Computed values

CrFeNi2 (P4/mmm); r²SCAN; total magnetic moment per formula unit 0.10 μB
K3TlF4 (Pm-3m, no. 221); HSE06; total magnetic moment per formula unit 0.00 μB
YRu3SnSi (P-6m2, no. 187); GGA-PBEsol; total magnetic moment per formula unit 0.35 μB
Co2BeB2 (P4/mbm, no. 127); r²SCAN; total magnetic moment per formula unit 1.8 μB
La2Fe9Co3P7 (P-6, no. 174); GGA-PBE (remark: another spin order may be lower); total magnetic moment per formula unit 1.09 μB
Mn3Au4 (I4/mmm, no. 139); GAM (remark: not the ground state); total magnetic moment per formula unit 12.2 μB
CoFe (C2/m); GGA-PBE (remark: doubtful); total magnetic moment per formula unit 2.20 μB
KNa7Be4I16 (P-1, no. 2); r²SCAN+rVV10; total magnetic moment per formula unit 0.00 μB
Mn2Ti3N5 (Immm, no. 71); r²SCAN; total magnetic moment per formula unit 0.00 μB
GdY3O6 (P-1, no. 2); GGA-PBE; total magnetic moment per formula unit 0.00 μB
Hg3P2I2 (R-3m); r²SCAN+rVV10; total magnetic moment per formula unit 0.00 μB
LiLu2O2(BO3) (Pbam, no. 55); HSE06; total magnetic moment per formula unit 0.00 μB